Computed values

- Ga1 N1 Sc3 (Pm-3m): r2SCAN energy given off on taking up solid Mg 0.00 eV per Mg atom, mass that the first step takes up as Mg 0.0 %